First-principles data

Sn$_{3}$Ge$_{7}$Si$_{6}$ (space group Cm), neutral Sn vacancy (V$_\text{Sn}$) (site 2 of 3), 32-atom host supercell | HISS | DOS within ~0.4 eV of E$_{F}$: 0.117 states/eV per atom
PdTl$_{2}$F$_{6}$ (space group P$\bar{3}$m1) | PET-MAD-S 1.6 (machine-learned potential) (remark: without LO-TO splitting) | maximum zone-center phonon frequency (no LO-TO splitting): 545 cm-1
LiSrPO$_{4}$ (space group P6$_{1}$) | r²SCAN (remark: signs depend on the cell's orientation) | Pockels coefficient r$_{33}$: 1.10 pm/V | Pockels coefficient r$_{51}$: 0.25 pm/V | Pockels coefficient r$_{13}$: -0.15 pm/V | Pockels coefficient r$_{41}$: -0.15 pm/V
Tl2NpTe2O8 (space group P-1) | r2SCAN+U | 2p orbital population per O atom (occupied states): 4.7 | centroid of the occupied O 2p PDOS (E$_{VBM}$ = 0): -2.62 eV
C$_{11}$H$_{18}$N$_{2}$O$_{3}$S$_{2}$ (space group P$\bar{1}$) | HSE06 | calculated E$_{g}$ (direct): 4.12 eV | calculated energy gap including spin-orbit interaction: 4.12 eV
Cs$_{5}$I$_{4}$Cl (space group Immm) | r2SCAN+rVV10 | EFG V$_{zz}$ (Cl): -0.92 ×10²¹ V/m² | asymmetry parameter η of the Cl EFG tensor: 0.95 | Cl quadrupolar coupling constant C$_{Q}$ (absolute value): 1.81 MHz | maximum chlorine nuclear quadrupole resonance (NQR) frequency: 1.03 MHz
amorphous Co$_{78}$Ta$_{11}$Mo$_{5}$C$_{6}$ | r²SCAN (remark: a learned potential made the glass) | mass density ρ$_{m}$: 10.189 g/cm3 | average coordination number: 12.06 | average bond length d$_{avg}$: 2.544 Å | energy of formation ΔE$_{f}$: 0.155 eV atom⁻¹
FrCsAgScCl$_{6}$ (space group F$\bar{4}$3m) | HSE06+BSE | E$_{b}$ (lowest direct exciton): 1.111 eV | energy of the lowest optically active exciton: 3.918 eV | index of refraction n at a wavelength of 589 nm accounting for electron-hole attraction: 1.913
Mo$_{2}$O$_{3}$ (space group R$\bar{3}$c), +1.5% uniaxial deformation along [11$\bar{2}$0] | r²SCAN | wavenumber of the lowest-lying optical phonon at the Brillouin zone centre (negative if imaginary): 236.0 cm-1
2H-PbI$_{2}$ | r2SCAN+rVV10 | net magnetization: 0.00 μ_B/atom
AgIn2 (space group Cmmm) | r²SCAN | ρλ figure of merit along the worst transport axis: 11.4 ×10⁻¹⁶ Ω m²
Sr$_{2}$CrO$_{3}$Br (space group P4/nmm) | r2SCAN+U+rVV10 shifted to the HSE06 gap | long-wavelength index of refraction: 1.95 | optical dielectric constant: 3.80 | optical constant n at 589 nm: 1.99 | Δn (long-wavelength limit): 0.021 | birefringence (λ = 589 nm): 0.020 | V$_{d}$: 33